| Crystal | Functional | Result |
|---|---|---|
| Pm3̄m LaAlO₃(100) grown on Cmc2₁ Bi₂SiO₅(100) | r2SCAN+rVV10 with HSE06 band edges | barrier height for holes going from LaAlO₃ to Bi₂SiO₅ -0.0936 eV; barrier height for electrons going from Bi₂SiO₅ to LaAlO₃ 1.04 eV |
| P42/mnm TiO2(100) on Fm-3m MgO(100) | r2SCAN+rVV10 with HSE06 band edges | barrier height for holes going from TiO₂ to MgO 0.36 eV; barrier height for electrons going from MgO to TiO₂ -2.96 eV |
| P6₂22 CrSi₂(101̄0) grown on I4̄2d ZnSnSb₂(110) | r2SCAN+rVV10 with HSE06 band edges | barrier height for holes going from CrSi₂ to ZnSnSb₂ -0.21 eV; barrier height for electrons going from ZnSnSb₂ to CrSi₂ 0.81 eV |
| Pmc2₁ AlGaN₂(100) [wurtzite (11-20)] grown on R3̄ CaPdF₆(011̄2) | r2SCAN+rVV10 with HSE06 band edges | barrier height for holes going from AlGaN₂ to CaPdF₆ 2.66 eV; barrier height for electrons going from CaPdF₆ to AlGaN₂ 2.61 eV |
| Cmce P(010) grown on Fm3̄m BaTe(100) | r2SCAN+rVV10 with HSE06 band edges | barrier height for holes going from P to BaTe 0.342 eV; barrier height for electrons going from BaTe to P -1.31 eV |
| Pnma LaAsTe(001) on I4/mmm K2HgO2(001), fit 2 | r2SCAN+rVV10 with HSE06 band edges | barrier height for holes going from LaAsTe to K₂HgO₂ 2.95 eV; barrier height for electrons going from K₂HgO₂ to LaAsTe 0.122 eV |
| I4̄2d SiO₂(001) grown on R3̄ CaMgC₂O₆(101̄4), lattice match 2 | r2SCAN+rVV10 with HSE06 band edges | barrier height for holes going from SiO₂ to CaMgC₂O₆ -0.859 eV; barrier height for electrons going from CaMgC₂O₆ to SiO₂ -0.229 eV |
| C2/m MgV2O6(001) on R3m GeTe(11-20) | r2SCAN+rVV10 with HSE06 band edges | barrier height for holes going from MgV₂O₆ to GeTe -3.52 eV; barrier height for electrons going from GeTe to MgV₂O₆ -0.24 eV |